Within GGA-PBEsol, TaIr (P4/mmm) (wavelength: 1000, thickness: 10) is found to have a b* component in CIE L*a*b* color space of -6, a metric chroma (C*) of 6, a solar absorptivity of a planar surface of 38 %, a light transmittance τ_v of a layer of thickness 10 nm under daylight illumination of 16 %, a photon-energy span of the hyperbolic band of 0.00 eV and a reflectance difference between polarizations at 1000 nm of 0 points. orthorhombic NaO8Sb2Ta (Cmmm) was studied in r²SCAN, where its density-of-states mass of conduction electrons equals 0.37 mₑ, its conduction band effective density of states N_c at room temperature equals 5.7e+18 cm⁻³, its energy separation to the next conduction band equals 2.47 eV, its hole effective mass equals 2.3 mₑ, its DOS effective mass m*_DOS (holes) equals 2.3 mₑ and its hole effective density of states (Nv) at room temperature equals 8.8e+19 cm⁻³. Within rev-vdW-DF2, rhombohedral VS2 (vanadium sulfide) (R-3m) is found to have a total magnetic moment per atom of 0.14 μ_B/atom. Within r²SCAN with HSE06 band edges, arsenic replacing germanium in cubic Ca2Ge is found to have a donor level (+/0) above E_v of 1.01 eV and a donor ionization energy (+/0) of 0.02 eV. orthorhombic CH2O2·HF (Pnma) was studied in r²SCAN+rVV10 shifted to the HSE06 gap, where its refractive index along the a axis at 589 nm equals 1.50, its index of refraction along b at a wavelength of 589 nm equals 1.36 and its c-axis refractive index at 589 nm equals 1.58. Within r²SCAN, orthorhombic intermetallic Sr4PdPt3 (Pmm2) is found to have a formation energy of -0.81 eV atom⁻¹. trigonal F6GeK2 (P-3m1) was studied in HSE06, where its theoretical minimum vertical gap between the valence and conduction bands equals 8.76 eV. The (110) surface of tetragonal SrAu2Ge2 (strontium gold germanide) (P4/nmm) (6.7 Å slab) was studied in GGA-PBEsol, where its work function Φ equals 3.98 eV. monoclinic Rb2HfO3 (rubidium hafnium oxide) (P21) was studied in r²SCAN0, of the electrons alone, at long wavelengths, where its refractive index (RI) equals 1.607 and its birefringence equals 0.012. YbCuAl (P-62m) was studied in PBEsol with spin–orbit coupling, where its highest phonon energy ħω_max equals 39 meV. Ir4CuB3 (Pmmm) was studied in r²SCAN, where its partial DOS of Ir 5d states at E_F per eV and Ir atom equals 0.45, its partial DOS of Cu 3d states at E_F per eV and Cu atom equals 0.19 and its partial DOS of B 2p states at E_F per eV and B atom equals 0.090. In0.75Ga0.25As0.625P0.375/InP on InP(001) was studied in HSE06 with spin–orbit coupling, where its CBO (InP − In0.75Ga0.25As0.625P0.375) equals 0.250 eV, its VBO (In0.75Ga0.25As0.625P0.375 − InP) equals 0.314 eV, its theoretical band gap of In0.75Ga0.25As0.625P0.375 equals 0.820 eV and its theoretical band gap of InP equals 1.384 eV. The nickel vacancy in orthorhombic BaNiO2 (barium nickel oxide) (Cmcm) (in the growth limit that most favours this defect) was studied in r²SCAN with HSE06 band edges (remark: further charges may be stable), where its formation energy E_f of the defect with charge -1 for a Fermi level at the top of the valence band equals 2.19 eV and its formation energy E_f of the defect with charge -2 for a Fermi level at the top of the valence band equals 2.66 eV. Within r²SCAN, rhombohedral intermetallic Ta2W4Mo (R-3m) is found to have a L* of 80, a CIELAB red-green coordinate a* of 1, a color parameter b* of 3 and a CIELAB chroma C* of 3. Within HSE06, BaV13O18 (P-1) is found to have a theoretical band gap of 1.38 eV. Within r²SCAN shifted to the HSE06 gap, rhombohedral NaO14S2V3 (R32) is found to have a real part of the refractive index at 589 nm with the electric field perpendicular to c of 2.21 and a c-axis refractive index at 589 nm of 1.94. cubic intermetallic TiTaV4 (F-43m) was studied in r²SCAN, where its V_zz at the Ti nucleus equals 0.00 ×10²¹ V/m², its V_zz at the Ta nucleus equals 0.00 ×10²¹ V/m², its V_zz at the V nucleus equals 3.04 ×10²¹ V/m², its asymmetry parameter of the electric field gradient at V equals 0.00, its size of the V NMR quadrupolar coupling C_Q equals 3.83 MHz and its highest nuclear quadrupole resonance frequency of vanadium equals 0.820 MHz. Within r²SCAN, the (111) surface of cubic Ba2CePtO6 (barium cerium platinum oxide) (Fm-3m) (terminated by a half-occupied layer of Pt over BaO3, from the bulk band edges) is found to have a surface electron affinity of 2.94 eV. Within r²SCAN, the (110) surface of tetragonal intermetallic Ti2In5 (P4/mbm) (terminated by TiIn2 over 2 In) is found to have a magnetization integrated within the sphere around each topmost Ti atom of 1.35 Bohr magnetons. Within r²SCAN, rhombohedral intermetallic Li2BaPt (R3m) is found to have a formation energy of -0.46 eV atom⁻¹. tetragonal Hf3Si2 (hafnium silicide) (P4/mbm) was studied in r²SCAN+rVV10, where its formation energy equals -0.86 eV atom⁻¹. rhombohedral Mg2ZrSnO6 (magnesium zirconium tin oxide) (R3) was studied in GGA-PBEsol, where its theoretical band gap equals 3.94 eV. monoclinic MnO4P (C2/c) was studied in r²SCAN+U, where its T_Curie equals 37 K, its MFA critical temperature T_c equals 46 K, its Θ_CW equals 46 K, its spin-wave bandwidth equals 10 meV, its D_sw equals 22 meV Å² and its A_ex equals 0.53 pJ/m. Experimentally, MnO4P (phase not stated) has a Curie-Weiss temperature of -53 K. monoclinic O5SiTiZn (Cc) was studied in r²SCAN, where its C11 equals 170 GPa, its C12 equals 124 GPa, its C13 equals 86.2 GPa, its C22 equals 283 GPa, its C23 equals 101 GPa and its C33 equals 177 GPa. Within r²SCAN, RbBiCr4O14 (P21/c) is found to have an effective electron mass in the b direction of 6.3 mₑ and an electron m* (∥ c) of 18 mₑ. Cu3Au-type CrPt3 (ε_biax = -1.5% in the (001) plane) was studied in BEEF-vdW, where its D(E) averaged from about 0.2 eV below to about 0.2 eV above E_F equals 1.323 states/eV per atom, its spin polarisation of the electronic states near the Fermi level equals 54.44 %, its max. atomic spin moment m_s equals 2.842 Bohr magnetons, its energy difference ΔE with respect to the unstrained lattice equals 6.259 meV atom⁻¹ and its average in-plane stress (σ_xx + σ_yy)/2 (tensile > 0) equals -4.503 GPa. As measured, unstrained CrPt3 (Pm-3m) has an ordered moment of 2.22 μB (for Cr, 300 K, ordered alloy). Within r²SCAN, rhombohedral SrNb2V2O11 (strontium niobium vanadium oxide) (R-3m) is found to have a formation energy relative to the convex hull of 5 meV atom⁻¹, an energy of cohesion of 6.32 eV atom⁻¹ and a density of 3.82 g cm⁻³. Within r²SCAN shifted to the HSE06 gap, rhombohedral Rb2ZnPu3O12 (rubidium zinc plutonium oxide) (R-3m) is found to have a real part of the refractive index at 589 nm with the electric field perpendicular to c of 2.36 and a c-axis refractive index at 589 nm of 2.19. Within LDA, Ti4N5 (I4/m) is found to have a volume of 9.7 Å3/atom. Within HSE06, phosphorus replacing nitrogen in cubic AlN (aluminum nitride) (Fm-3m) is found to have a donor level (+/0) above E_v of 0.62 eV, a donor ionization energy (+/0) of 5.44 eV, an acceptor ionization energy (0/−) of 5.87 eV and an acceptor level (0/−) below E_c of 0.19 eV. Within GGA-PBEsol, trigonal Sr5PbS6 (strontium lead sulfide) (P-31m) is found to have a static dielectric constant of 20.3. rhombohedral Li16N8OTa2 (R-3) was studied in r²SCAN, where its V_zz at the Ta nucleus equals 2.56 ×10²¹ V/m², its asymmetry parameter of the electric field gradient at Ta equals 0.00, its size of the Ta NMR quadrupolar coupling C_Q equals 197 MHz, its highest nuclear quadrupole resonance frequency of tantalum equals 42.1 MHz, its V_zz at the O nucleus equals -0.83 ×10²¹ V/m² and its asymmetry parameter of the electric field gradient at O equals 0.00.